Computed values

Mg6Ir2Rh (P-3m1) | HSE06 | conventional cell volume: 146.7 Å³ | number of formula units Z: 1
Rh2LaB2C (I4/mmm, no. 139) | r2SCAN | conventional cell volume: 155.6 Å³ | number of atoms in the cell: 12
GaPSe4 (P-42c, no. 112) | PET-OMat-S+D3(BJ) (machine-learned potential) (remark: doubtful: it relaxed to a cell whose proportions differ from the given one's by over 8%) | conventional cell volume (12 atoms): 324.1 Å³
Ru2CaPbO6 (I-42m, no. 121) | MACE-MPA-0 (machine-learned potential) | conventional cell volume: 246.9 Å³ | number of formula units Z: 2 | volume per atom: 12.35 Å³
CaBa2SeO6 (Fm-3m, no. 225) | HSE06 | conventional cell volume (Z = 4): 548.0 Å³ | volume per atom: 13.70 Å³
CoSbOF3 (C2/m, no. 12) | r2SCAN+U | conventional cell volume: 363.1 Å³ | number of formula units Z: 4 | volume per atom: 15.13 Å³
GaMg2PN4 (Pmn21, no. 31) | PET-OMAD-S+D3(BJ) (machine-learned potential) | conventional cell volume (Z = 2): 172.9 Å³
NaLi3Hg2O4 (Pm) | r2SCAN | conventional cell volume (10 atoms): 142.4 Å³
LuTi2Al2Ga2 (Imm2) | r2SCAN+SOC | conventional cell volume: 243.9 Å³ | number of formula units Z: 2 | volume per atom: 17.42 Å³
CuC2N3 (Cmcm) | LDA | conventional cell volume: 286.9 Å³ | number of formula units Z: 4
Al2Ga2InAs5 (R3m, no. 160) | PBEsol | conventional cell volume (hexagonal axes, 30 atoms): 715.3 Å³
MnSi2 (I4/mcm) | r2SCAN+rVV10 | conventional cell volume: 146.5 Å³ | number of atoms in the cell: 12
In3Bi (Fm-3m) | PBE | conventional cell volume: 478.3 Å³ | number of formula units Z: 4
P4N4F8 (P21/c) | r2SCAN+rVV10 | conventional cell volume (32 atoms): 427.8 Å³ | volume per atom: 13.37 Å³
PbSb2O6-type calcium metaantimonate (P-31m, no. 162) | HSE06 | conventional cell volume: 120.6 Å³ | number of formula units Z: 1
ZnSb2Se (R3m, no. 160) | PET-MAD-S 1.6+D3(BJ) (machine-learned potential) | conventional cell volume (hexagonal axes, 12 atoms): 339.5 Å³
V (Im-3m) | r2SCAN | conventional cell volume: 26.49 Å³ | number of atoms in the cell: 2
Rb3Ti3O20P5 (Pca21, no. 29) | HSEsol | conventional cell volume (124 atoms): 1686 Å³
TiHfSr2O6 (Amm2, no. 38) | PBE | conventional cell volume: 268.1 Å³ | number of formula units Z: 2
Sc3Al2N2 (I4/mmm) | r2SCAN | conventional cell volume (Z = 2): 200.1 Å³
Pd2Pt8Ag (C2/m) | EAM (force field) | conventional cell volume (Z = 2): 328.7 Å³
In2AlMnBa (P4/mmm, no. 123) | r2SCAN+rVV10 | conventional cell volume (Z = 1): 122.5 Å³
Sn4Pd (Ccce, no. 68) | MACE-MPA-0 (machine-learned potential) | conventional cell volume (20 atoms): 492.5 Å³
LaSc2Ga3N6 (P3m1) | PBEsol | conventional cell volume: 135.0 Å³ | number of atoms in the cell: 12
1T-stannic selenide | rVV10 | conventional cell volume: 81.36 Å³ | number of formula units Z: 1
MnLi31O8SeCl15 (Cm, no. 8) | r2SCAN | conventional cell volume: 1504 Å³ | number of atoms in the cell: 112
Ca6Y2NiGe (Amm2) | r2SCAN | conventional cell volume: 692.0 Å³ | number of formula units Z: 2 | volume per atom: 34.60 Å³
OsYRb2O6 (Fm-3m, no. 225) | r2SCAN | conventional cell volume (40 atoms): 574.4 Å³
low quartz (silicon(IV) oxide) | r2SCAN | conventional cell volume: 113.8 Å³ | number of formula units Z: 3 | volume per atom: 12.64 Å³
NiPd (C2/m, no. 12) | MEAM (force field) | conventional cell volume: 104.6 Å³ | number of atoms in the cell: 8
Bi2NiLa (P4/nmm, no. 129) | MACE-MPA-0 (machine-learned potential) | conventional cell volume (Z = 2): 212.8 Å³
Li3FeNbO5 (P1) | r2SCAN+U | conventional cell volume: 93.20 Å³ | number of formula units Z: 1